Simulation summary

tetragonal Ca2Ni4Ga3Ge (space group P-4m2, #115) by DFT (r2SCAN) => ρ_calc 6.06 g cm⁻³
amorphous Hf0.82Nb0.18O2.09 by r2SCAN+rVV10 (remark: a learned potential made the glass) => volumetric mass density 8.449 g cm⁻³, elastic modulus (E) 139.046 GPa, average coordination number of the cations 6.354, bond length averaged over all bonds 2.089 angstrom, formation energy per atom (E_form) -3.549 eV/atom
hexagonal Y3Pt8Ga6 (space group P-6m2, #187) by DFT (r2SCAN) => ρ_calc 12.22 g cm⁻³, energy relative to the most stable decomposition products 99 meV per atom, cohesive energy per atom 5.33 eV/atom, density of states at the Fermi level 0.36 per eV per atom
orthorhombic BaTi4O9 (space group Pmmn, #59) by DFT (r2SCAN) => ρ_calc 4.50 g cm⁻³, energy relative to the most stable decomposition products 9 meV per atom, cohesive energy per atom 6.67 eV/atom [experiment: density = 4.522 g/cm³ (orthorhombic, calculated from X-ray cell)]